First-principles data

Q: What does r²SCAN+rVV10 give for Rb$_2$KBP$_2$ (space group No. 15)?
A: The effective hole mass m$_h$ parallel to [101] is 1.7 m₀, the effective hole mass m$_h$ parallel to [10−1] is 2.7 m₀ and the hole effective mass along the b axis is 3.2 m₀.

Q: What does r²SCAN+U give for CsV$_2$P$_5$O$_{16}$ (space group No. 7)?
A: The hole effective mass along the c axis is 5.4 m₀ and the hole effective mass along the b axis is 27 m₀.

Q: What does r2SCAN meta-GGA give for KNa$_3$RuO$_5$ (space group No. 12)?
A: The hole effective mass along the b axis is 11 m₀ and the effective hole mass along a direction 2° from the a axis is 43 m₀.

Task: estimate the r2SCAN meta-GGA result for La$_3$PtGa$_5$O$_{14}$ (space group No. 150).
Answer: ab-plane hole mass 25 m₀ and hole effective mass along the c axis 1.1 m₀

Task: estimate the r²SCAN+rVV10 result for Na$_2$NpTe$_3$ (space group No. 12).
Answer: hole mass m$_h$ at 8 degrees from [101] 2.9 m₀, hole effective mass along the b axis 6.5 m₀ and hole mass m$_h$ at 7 degrees from [10−1] 7.9 m₀

Task: estimate the r2SCAN meta-GGA result for Gd$_2$Te$_4$O$_{11}$ (space group No. 15).
Answer: valence-band hole effective mass at an angle of 6° to the reciprocal axis c* 1.1 m₀, hole effective mass along the b axis 4.0 m₀ and effective hole mass along a direction 6° from the a axis 5.7 m₀

Q: What does r²SCAN+rVV10 give for Ca$_4$SbTe$_2$I (space group No. 139)?
A: The ab-plane hole mass is 1.3 m₀ and the hole effective mass along the c axis is 0.34 m₀.

Q: What does r²SCAN+rVV10 give for C6H18Cl4N2Pd (space group P-1)?
A: The hole mass m$_h$ at 3 degrees from [1−10] is 0.84 m₀ and the hole mass m$_h$ at 5 degrees from [110] is 3.1 m₀.

Task: estimate the r2SCAN meta-GGA result for Li$_2$SrSe$_2$ (space group No. 164).
Answer: ab-plane hole mass 0.79 m₀ and hole effective mass along the c axis 1.5 m₀

Q: What does r2SCAN meta-GGA give for Li$_4$O(CO$_3$) (space group No. 8)?
A: The hole effective mass along the c axis is 0.97 m₀.

Q: What does r²SCAN+rVV10 give for C4H12BN (space group P-1)?
A: The hole mass m$_h$ at 8° off the b-axis is 2.1 m₀, the hole mass m$_h$ at 9 degrees from [10−1] is 6.6 m₀ and the hole effective mass at 27° from the normal to the bc plane is 31 m₀.

Q: What does r2SCAN meta-GGA give for CsIn(HPO4)2 (space group P-1)?
A: The hole mass m$_h$ at 6° off the b-axis is 7.5 m₀ and the hole mass m$_h$ at 14 degrees from [1−11] is 45 m₀.

Task: estimate the r²SCAN+rVV10 result for C10H12N2O5S (space group P21).
Answer: hole effective mass along the b axis 1.2 m₀ and effective hole mass along a direction 4° from the a axis 25 m₀

Q: What does r2SCAN meta-GGA give for Li$_2$ZnF$_4$ (space group No. 12)?
A: The hole mass m$_h$ at 27 degrees from [101] is 2.4 m₀, the hole effective mass along the b axis is 3.8 m₀ and the hole mass m$_h$ at 15 degrees from [10−1] is 36 m₀.

Q: What does r²SCAN+U give for ludwigite-type Ni$_2$AlO$_2$(BO$_3$)?
A: The hole effective mass along the b axis is 1.3 m₀ and the hole effective mass along the c axis is 8.1 m₀.

Task: estimate the r2SCAN meta-GGA result for BaHfGe$_2$O$_7$ (space group No. 5).
Answer: hole mass m$_h$ at 12 degrees from [101] 1.4 m₀, hole effective mass along the b axis 2.4 m₀ and hole mass m$_h$ at 12 degrees from [10−1] 11 m₀